Calculated properties

- Y3ZnIn2 [P4/mmm]: HSE06 volume of the unit cell (Z = 1) 151.6 Å³
- LiGaGe [F-43m]: optB88-vdW volume of the unit cell 223.5 Å³, number of atoms in the cell 12, volume per atom 18.63 Å³
- LaHP₂O₇·3H₂O [Aea2]: r2SCAN+rVV10 conventional cell volume (Z = 8) 1669 Å³
- RbKNaP [F-43m]: PBEsol volume of the unit cell (16 atoms) 443.3 Å³
- ZrHfTi₂O₈ [Pm]: PET-MAD-S 1.6+D3(BJ) (machine-learned potential) volume of the unit cell 224.5 Å³, number of atoms in the cell 12
- AuCuF6 [R-3]: LDA (remark: doubtful: it relaxed to a cell whose proportions differ from the given one's by over 8%) unit cell volume (hexagonal axes) 281.1 Å³, number of formula units Z 3
- Ca₂N (calcium subnitride) [R-3m]: PBEsol unit cell volume (hexagonal axes, 9 atoms) 205.8 Å³
- LaV3O9 [P21/m]: HSE06 unit cell volume 347.9 Å³, number of atoms in the cell 26
- TaNb₆Rh [Amm2]: r2SCAN unit-cell volume (Z = 2) 278.1 Å³, volume per atom 17.38 Å³
- Cd7Sb [P4/mmm]: PBE unit-cell volume (8 atoms) 192.7 Å³
- NiPtF₆ [Fdd2]: PBE unit-cell volume (Z = 8) 1012 Å³
- SnSi₂ [Pm]: PET-MAD-S 1.6 (machine-learned potential) volume of the unit cell 295.5 Å³, number of atoms in the cell 12
- CaCuSb [P4/nmm]: SevenNet-l3i5 (machine-learned potential) unit cell volume 140.0 Å³, number of atoms in the cell 6
- Cu (copper) [Fm-3m]: GFN1-xTB (tight binding) conventional cell volume 55.92 Å³, number of atoms in the cell 4
- ZrTiV₂N₂ [Pm]: r2SCAN unit-cell volume 72.79 Å³, number of formula units Z 1
- YB₄ (yttrium tetraboride) [P4/mbm]: HSE06 unit-cell volume 201.0 Å³, number of atoms in the cell 20
- NaLiTaNbO₆ [R3]: PBE cell volume (hexagonal axes) 375.3 Å³, number of formula units Z 3
- SrCaAl₄Po₈ [P422]: HSE06 conventional cell volume 491.9 Å³, number of formula units Z 1, volume per atom 35.13 Å³
- V₃PdCu [Fmm2]: r2SCAN unit-cell volume (20 atoms) 263.6 Å³
- In₆Al₂N₅As₃ [Cm]: PET-OMat-S (machine-learned potential) cell volume V 591.9 Å³, number of formula units Z 2, volume per atom 18.50 Å³
- PdTe₂ (palladium ditelluride) [P-3m1]: r2SCAN-L volume of the conventional unit cell (3 atoms) 76.77 Å³
- Li₄Mg₃Hg₂ [C2/m]: r2SCAN unit cell volume (Z = 2) 334.6 Å³, volume per atom 18.59 Å³
- zinc-blende InAs [F-43m]: MS2 cell volume V 226.4 Å³, number of atoms in the cell 8
- Sr₂VTaO₆ [P4/mmm]: PBE cell volume (Z = 1) 128.2 Å³
- Ga₄PAs₂Sb [I-4]: PBEsol cell volume V 373.3 Å³, number of atoms in the cell 16
- YRu₂Ga₂C [P4/mmm]: r2SCAN unit cell volume 91.38 Å³, number of formula units Z 1
- ordered Ta₀.₅Nb₀.₅W [P2/m]: PBEsol unit-cell volume 65.81 Å³, number of atoms in the cell 4
- Hf₂N₂Se [P-3m1]: vdW-DF2 unit cell volume (Z = 1) 80.31 Å³
- Sc₂RhZn [Fm-3m]: PET-MAD-S 1.6 (machine-learned potential) unit cell volume 278.5 Å³, number of atoms in the cell 16
- Zr₂SeTe₃ [P-3m1]: r2SCAN+D3(BJ) unit-cell volume 356.6 Å³, number of formula units Z 2
- Sc2AlN3 [P-3m1]: PBE cell volume V (6 atoms) 63.08 Å³, volume per atom 10.51 Å³
- NiSb (nickel monoantimonide) [Fm-3m]: LDA unit cell volume 134.3 Å³, number of formula units Z 4, volume per atom 16.78 Å³